Computed values

## Al<sub>2</sub>Ba (P4/nmm)
r2SCAN results
unit-cell volume: 176.8 Å³
number of formula units Z: 2

## GaCo<sub>3</sub> (Fm-3m)
PBEsol results
cell volume: 176.3 Å³
number of atoms in the cell: 16

## NiMg<sub>2</sub>LiO<sub>4</sub> (P4/mmm)
r2SCAN+U results
unit cell volume (8 atoms): 70.00 Å³

## TaAs (I4<sub>1</sub>md)
PET-OMat-S (machine-learned potential) results
volume of the unit cell: 141.1 Å³
number of formula units Z: 4
volume per atom: 17.63 Å³

## FeDyO<sub>3</sub> (P6<sub>3</sub>cm)
r2SCAN results
cell volume (Z = 6): 372.6 Å³
volume per atom: 12.42 Å³

## LaSbOTe<sub>2</sub> (P4/nmm)
optB86b-vdW results
unit cell volume: 279.8 Å³
number of atoms in the cell: 10

## ScSbCo<sub>2</sub>O<sub>6</sub> (R3)
PET-OMat-S (machine-learned potential) results
remark: not the ground state
unit cell volume (hexagonal axes, 30 atoms): 342.2 Å³

## AlCo<sub>2</sub>Sc (Fm-3m)
PET-OMat-S (machine-learned potential) results
cell volume V: 212.5 Å³
number of atoms in the cell: 16
volume per atom: 13.28 Å³

## zincblende CdS (F-43m)
PBEsol results
unit cell volume: 198.5 Å³
number of formula units Z: 4

## CoPdOSe (R3m)
PBEsol results
cell volume (hexagonal axes, 12 atoms): 165.6 Å³

## CaBaSe<sub>6</sub> (Amm2)
HSE12s results
volume of the unit cell: 505.0 Å³
number of formula units Z: 2

## ZnTi<sub>2</sub>La (P4mm)
r2SCAN results
conventional cell volume: 83.07 Å³
number of formula units Z: 1

## WHf<sub>5</sub> (P4/mmm)
r2SCAN+SOC results
unit-cell volume (Z = 1): 126.6 Å³

## K<sub>4</sub>P<sub>2</sub>Se<sub>6</sub>·4H<sub>2</sub>O (Cmce)
r2SCAN results
unit cell volume (Z = 4): 1782 Å³
volume per atom: 18.56 Å³

## GeAl<sub>2</sub>Te<sub>4</sub> (R-3m)
rev-vdW-DF2 results
unit cell volume (hexagonal axes): 578.3 Å³
number of atoms in the cell: 21

## TiCu<sub>3</sub>CsS<sub>4</sub> (Pma2)
PBE results
volume of the conventional unit cell: 460.6 Å³
number of formula units Z: 2

## Au<sub>2</sub>BaSiSe<sub>4</sub> (I222)
r2SCAN results
conventional cell volume: 445.5 Å³
number of atoms in the cell: 16

## NiTi<sub>3</sub>Si<sub>8</sub> (Pm-3m)
PBEsol results
conventional cell volume: 193.8 Å³
number of atoms in the cell: 12
volume per atom: 16.15 Å³

## La2PBr2 (C2/m)
vdW-DF-cx results
unit-cell volume (10 atoms): 310.1 Å³

## AgFeNdSi<sub>3</sub> (P-6m2)
PET-OMat-S (machine-learned potential) results
unit-cell volume (6 atoms): 99.44 Å³
volume per atom: 16.57 Å³

## Zr<sub>3</sub>Lu<sub>4</sub>O<sub>12</sub> (P-1)
r2SCAN results
unit cell volume: 481.5 Å³
number of formula units Z: 2

## NiAl2 (Fm-3m)
MS1 results
cell volume: 179.2 Å³
number of atoms in the cell: 12

## Zr<sub>5</sub>HfN<sub>6</sub> (C2/m)
PET-OMAD-S (machine-learned potential) results
conventional cell volume: 281.0 Å³
number of atoms in the cell: 24

## HgBa<sub>2</sub>S<sub>5</sub> (Pnma)
r2SCAN-L results
unit cell volume (32 atoms): 893.8 Å³

## CoWSi (Ama2)
r2SCAN results
unit cell volume (24 atoms): 287.8 Å³

## Nb<sub>2</sub>TaP<sub>3</sub> (Cm)
PBEsol results
cell volume: 372.4 Å³
number of formula units Z: 4

## CsKI2O6 (Pm)
PBEsol results
cell volume: 182.9 Å³
number of formula units Z: 1

## NiTiHfSi<sub>3</sub> (Amm2)
MACE-MPA-0 (machine-learned potential) results
unit cell volume (Z = 2): 179.0 Å³

## PtRu (P-6m2)
PBEsol results
cell volume V (2 atoms): 28.42 Å³

## Yb<sub>2</sub>Te<sub>5</sub>O<sub>13</sub> (P-1)
r2SCAN results
unit-cell volume: 610.0 Å³
number of atoms in the cell: 40

## half-Heusler SnAuLu
r2SCAN results
conventional cell volume: 287.9 Å³
number of atoms in the cell: 12

## TaMoCo2 (Pmmm)
PBEsol results
unit cell volume (Z = 1): 52.24 Å³